Calculated properties

Q: What does r2SCAN give for CaMg3Ni2 (P6/mmm)?
A: The average QTAIM charge of Ca is 1.34 e, the average QTAIM charge of Mg is 1.28 e and the average QTAIM charge of Ni is -2.59 e.

Q: What does r2SCAN give for Sc3TiCu2 (No. 99)?
A: The average QTAIM charge of Sc is 1.05 e, the average QTAIM charge of Ti is 0.38 e and the average QTAIM charge of Cu is -1.77 e.

Q: What does r2SCAN+rVV10 give for KNaYCl5 (C2/c)?
A: The average QTAIM charge of K is 0.89 e, the average QTAIM charge of Na is 0.88 e, the average QTAIM charge of Y is 2.19 e and the average QTAIM charge of Cl is -0.79 e.

Task: estimate the r2SCAN+rVV10 result for La7BCl12 (R-3).
Answer: average QTAIM charge of La 1.66 e, average QTAIM charge of B -2.27 e and average QTAIM charge of Cl -0.78 e

Q: What does r2SCAN+rVV10 give for CsTlZnCl4 (No. 11)?
A: The average QTAIM charge of Cs is 0.88 e, the average QTAIM charge of Tl is 0.76 e, the average QTAIM charge of Zn is 1.14 e and the average QTAIM charge of Cl is -0.70 e.

Q: What does r2SCAN give for Mn3Zn22 (No. 12)?
A: The average QTAIM charge of Mn is 0.25 e and the average QTAIM charge of Zn is -0.03 e.

Q: What does r2SCAN give for Y4MnGa12 (No. 229)?
A: The average QTAIM charge of Y is 1.55 e, the average QTAIM charge of Mn is 0.22 e and the average QTAIM charge of Ga is -0.53 e.

Task: estimate the r2SCAN result for Hf2RhAu6 (C2/m).
Answer: average QTAIM charge of Hf 1.90 e, average QTAIM charge of Rh -0.60 e and average QTAIM charge of Au -0.53 e

Task: estimate the r2SCAN result for Mn3Pd5 (Cmmm).
Answer: average QTAIM charge of Mn 0.87 e and average QTAIM charge of Pd -0.52 e

Q: What does r2SCAN+rVV10 give for CdSnCl4 (No. 10)?
A: The average QTAIM charge of Cd is 1.22 e, the average QTAIM charge of Sn is 1.33 e and the average QTAIM charge of Cl is -0.64 e.

Task: estimate the r2SCAN result for Mg3AuZn2 (P4/mmm).
Answer: average QTAIM charge of Mg 1.57 e, average QTAIM charge of Au -1.91 e and average QTAIM charge of Zn -1.40 e

Q: What does r2SCAN give for Y2Ni3RhGe4 (No. 115)?
A: The average QTAIM charge of Y is 1.75 e, the average QTAIM charge of Ni is -0.51 e, the average QTAIM charge of Rh is -0.80 e and the average QTAIM charge of Ge is -0.29 e.

Task: estimate the r2SCAN result for VWNi6 (Pmm2).
Answer: average QTAIM charge of V 1.18 e, average QTAIM charge of W 0.83 e and average QTAIM charge of Ni -0.34 e

Task: estimate the r2SCAN result for La3RhIrPdSn3 (No. 174).
Answer: average QTAIM charge of La 1.45 e, average QTAIM charge of Rh -1.06 e, average QTAIM charge of Ir -1.65 e, average QTAIM charge of Pd -1.12 e and average QTAIM charge of Sn -0.17 e

Q: What does r2SCAN+rVV10 give for C13H17ClN2O (P-1)?
A: The average QTAIM charge of C is 0.21 e, the average QTAIM charge of H is 0.10 e, the average QTAIM charge of O is -1.12 e, the average QTAIM charge of N is -1.31 e and the average QTAIM charge of Cl is -0.77 e.

Q: What does r2SCAN+rVV10 give for As2Te2S (No. 166)?
A: The average QTAIM charge of As is 0.43 e, the average QTAIM charge of Te is -0.10 e and the average QTAIM charge of S is -0.67 e.

Task: estimate the r2SCAN result for SrNi5Si2 (No. 71).
Answer: average QTAIM charge of Sr 1.32 e, average QTAIM charge of Ni -0.37 e and average QTAIM charge of Si 0.26 e

Task: estimate the r2SCAN result for EuNi5As3 (No. 63).
Answer: average QTAIM charge of Eu 1.39 e, average QTAIM charge of Ni 0.03 e and average QTAIM charge of As -0.51 e

Q: What does r2SCAN+rVV10 give for Rb2U2S5 (Cmce)?
A: The average QTAIM charge of Rb is 0.81 e, the average QTAIM charge of U is 2.09 e and the average QTAIM charge of S is -1.16 e.

Task: estimate the r2SCAN result for Hf2BiAs (No. 194).
Answer: average QTAIM charge of Hf 1.56 e, average QTAIM charge of Bi -1.24 e and average QTAIM charge of As -1.87 e

Q: What does r2SCAN give for AcCuTh2N4 (No. 63)?
A: The average QTAIM charge of Cu is 0.38 e, the average QTAIM charge of Ac is 2.00 e, the average QTAIM charge of Th is 2.33 e and the average QTAIM charge of N is -1.76 e.

Task: estimate the r2SCAN result for Rh18Zn11B8 (No. 127).
Answer: average QTAIM charge of Rh -0.38 e, average QTAIM charge of Zn 0.53 e and average QTAIM charge of B 0.12 e

Task: estimate the r2SCAN result for Sr2MgGeN (No. 123).
Answer: average QTAIM charge of Sr 1.35 e, average QTAIM charge of Mg 1.53 e, average QTAIM charge of Ge -1.95 e and average QTAIM charge of N -2.27 e

Task: estimate the r2SCAN result for ZrTi2Al (No. 63).
Answer: average QTAIM charge of Zr 0.49 e, average QTAIM charge of Ti 0.40 e and average QTAIM charge of Al -1.29 e

Task: estimate the r2SCAN+U result for ZnFe4F12 (No. 12).
Answer: average QTAIM charge of Zn 1.51 e, average QTAIM charge of Fe 1.89 e and average QTAIM charge of F -0.76 e

Q: What does r2SCAN give for SrPt2Al (No. 166)?
A: The average QTAIM charge of Sr is 1.36 e, the average QTAIM charge of Pt is -1.60 e and the average QTAIM charge of Al is 1.84 e.

Q: What does r2SCAN+rVV10 give for TlPbSnBr6 (No. 163)?
A: The average QTAIM charge of Tl is 0.72 e, the average QTAIM charge of Pb is 1.21 e, the average QTAIM charge of Sn is 1.44 e and the average QTAIM charge of Br is -0.56 e.

Q: What does r2SCAN give for Ta3MoMn2 (No. 123)?
A: The average QTAIM charge of Ta is 0.68 e, the average QTAIM charge of Mo is -0.62 e and the average QTAIM charge of Mn is -0.71 e.

Task: estimate the r2SCAN result for Zr4Pt2In5 (No. 10).
Answer: average QTAIM charge of Zr 1.46 e, average QTAIM charge of Pt -1.70 e and average QTAIM charge of In -0.48 e

Task: estimate the r2SCAN+rVV10 result for Rh3Bi12Cl2 (No. 70).
Answer: average QTAIM charge of Rh -0.67 e, average QTAIM charge of Bi 0.29 e and average QTAIM charge of Cl -0.74 e

Task: estimate the r2SCAN result for ScV4Al8 (No. 139).
Answer: average QTAIM charge of Sc 1.51 e, average QTAIM charge of V 0.06 e and average QTAIM charge of Al -0.22 e

Task: estimate the r2SCAN+rVV10 result for CaLa4Bi5 (No. 71).
Answer: average QTAIM charge of Ca 1.41 e, average QTAIM charge of La 1.54 e and average QTAIM charge of Bi -1.52 e